Computed values

Hf2MnAu [P4/mmm] | r2SCAN | Hf quadrupolar asymmetry parameter ηQ: 0.00 | principal EFG component Vzz at the Mn site: 1.17 ×10²¹ V/m² | Mn quadrupolar asymmetry parameter ηQ: 0.00
1T-lithium titanium disulfide [P-3m1, #164] | r2SCAN | S quadrupolar asymmetry parameter ηQ: 0.00 | unsigned quadrupole coupling constant (QCC) of S: 0.570 MHz | highest NQR transition frequency for S: 0.285 MHz
MnAlIrO6 [P-31c, #163] | r²SCAN+U | O quadrupolar asymmetry parameter ηQ: 0.80 | unsigned quadrupole coupling constant (QCC) of O: 5.23 MHz | highest NQR transition frequency for O: 1.43 MHz
Ta4AuC2P [P-6m2, #187] | r2SCAN | C quadrupolar asymmetry parameter ηQ: 0.00 | P quadrupolar asymmetry parameter ηQ: 0.00
Li4CaYb2As2P2 [Immm, #71] | r2SCAN | As quadrupolar asymmetry parameter ηQ: 0.40 | unsigned quadrupole coupling constant (QCC) of As: 38.7 MHz | highest NQR transition frequency for As: 19.8 MHz | principal EFG component Vzz at the P site: 11.0 ×10²¹ V/m² | P quadrupolar asymmetry parameter ηQ: 0.11
FePt9In2 [P4/mmm] | r2SCAN | Fe quadrupolar asymmetry parameter ηQ: 0.00 | principal EFG component Vzz at the In site: 0.94 ×10²¹ V/m² | In quadrupolar asymmetry parameter ηQ: 0.00 | unsigned quadrupole coupling constant (QCC) of In: 17.6 MHz | highest NQR transition frequency for In: 2.93 MHz
thiospinel CuTi2S4 | r2SCAN | S quadrupolar asymmetry parameter ηQ: 0.00 | unsigned quadrupole coupling constant (QCC) of S: 3.07 MHz | highest NQR transition frequency for S: 1.53 MHz
Pt4CuZnAl2 [R-3m] | r2SCAN | Al quadrupolar asymmetry parameter ηQ: 0.00 | unsigned quadrupole coupling constant (QCC) of Al: 0.416 MHz | highest NQR transition frequency for Al: 0.125 MHz